Calculated properties

Task: estimate the HSE06 hybrid DFT result for FeGaAlRhO<sub>6</sub> (P3m1, No. 156).
Answer: E<sub>f</sub> -1.88 eV atom⁻¹

Task: estimate the r2SCAN meta-GGA result for La3Mg2Ga4 (C2/m).
Answer: E<sub>f</sub> -0.57 eV atom⁻¹

Q: What does r2SCAN+U give for Ba<sub>3</sub>MnHf<sub>2</sub>O<sub>9</sub> (P-3m1, No. 164)?
A: The E<sub>f</sub> is -3.32 eV atom⁻¹.

Q: What does r2SCAN meta-GGA give for NbCr (Pm-3m, No. 221)?
A: The E<sub>f</sub> is 0.17 eV atom⁻¹.

Task: estimate the r2SCAN meta-GGA result for Mn2IrPt (Cmmm).
Answer: E<sub>f</sub> -0.58 eV atom⁻¹

Q: What does r2SCAN meta-GGA give for Bi<sub>2</sub>W<sub>3</sub>O<sub>10</sub>(TeO<sub>3</sub>)<sub>2</sub> (C2/c, No. 15)?
A: The E<sub>f</sub> is -1.82 eV atom⁻¹.

Q: What does HSE06 hybrid DFT give for NiCuZnAl (P4mm) (remark: doubtful: it includes the strain energy of another functional's geometry)?
A: The E<sub>f</sub> is -0.35 eV atom⁻¹.

Task: estimate the r2SCAN+rVV10 result for NbP (P6<sub>3</sub>/mmc, No. 194).
Answer: E<sub>f</sub> -1.07 eV atom⁻¹

Q: What does r2SCAN meta-GGA give for Gd<sub>2</sub>ReO<sub>5</sub> (I4/m, No. 87)?
A: The E<sub>f</sub> is -3.01 eV atom⁻¹.

Q: What does MACE-MPA-0 (machine-learned potential) give for Mo4Ru3Al (Pmmm)?
A: The E<sub>f</sub> is 0.17 eV atom⁻¹.

Q: What does r2SCAN meta-GGA give for Sc<sub>6</sub>Sn<sub>2</sub>Ge (P-62m, No. 189)?
A: The E<sub>f</sub> is -0.71 eV atom⁻¹.

Task: estimate the r2SCAN+rVV10 result for ordered Sn<sub>0.0625</sub>Ge<sub>0.25</sub>Si<sub>0.6875</sub> (F-43m, No. 216).
Answer: E<sub>f</sub> 0.05 eV atom⁻¹